We ran r²SCAN on PdP2 (space group Pa-3) and found that its energy of formation is -0.44 eV per atom.
We ran PET-OMat-S (machine-learned potential) on BeK<sub>4</sub>P<sub>2</sub> (space group R-3m, No. 166) and found that its energy of formation is -0.39 eV per atom.
We ran r²SCAN on Au<sub>4</sub>AgPd<sub>7</sub> (space group P-1, No. 2) and found that its energy of formation is -0.08 eV per atom.
We ran r²SCAN on BiLaO<sub>3</sub> (space group Pnma, No. 62) and found that its energy of formation is -2.46 eV per atom.
We ran r²SCAN on Al<sub>2</sub>ZrY (space group Pmmm, No. 47) and found that its energy of formation is -0.42 eV per atom.
When AcAs (space group Fm-3m) is calculated with r²SCANh, the energy of formation is -1.85 eV per atom.
We ran r²SCAN on Sc3Ga4O10 (space group R-3m) and found that its energy of formation is -2.73 eV per atom.
When AlCoFe<sub>4</sub> (space group P4/mmm, No. 123) is calculated with r²SCAN, the energy of formation is -0.13 eV per atom.
When Sn<sub>4</sub>Au<sub>4</sub>CaSr (space group P4mm, No. 99) is calculated with r²SCAN, the energy of formation is -0.55 eV per atom.
When Co<sub>3</sub>Cu<sub>6</sub>Y<sub>3</sub>Ba<sub>6</sub>O<sub>22</sub> (space group P2/m, No. 10) is calculated with r²SCAN+U, the energy of formation is -2.16 eV per atom.
When K<sub>2</sub>RbP (space group Fm-3m, No. 225) is calculated with r²SCAN+D3(BJ), the energy of formation is -0.36 eV per atom.
We ran r²SCAN on MgScCa (space group P4/nmm, No. 129) and found that its energy of formation is -0.02 eV per atom.
When Cu3As (space group I-43d) is calculated with r²SCAN, the energy of formation is 0.00 eV per atom. When Cu3As (phase not stated) is measured, the formation enthalpy is -2.8 kcal/mol (298 K).
We ran r²SCAN+rVV10 on Tl<sub>3</sub>BBr<sub>6</sub> (space group Cmc2<sub>1</sub>, No. 36) and found that its energy of formation is -0.75 eV per atom.
When RuNb<sub>3</sub> (space group Immm, No. 71) is calculated with WC, the energy of formation is -0.20 eV per atom.
When Pt<sub>3</sub>Th<sub>3</sub>Sb<sub>4</sub> (space group I-43d, No. 220) is calculated with r²SCAN, the energy of formation is -1.27 eV per atom.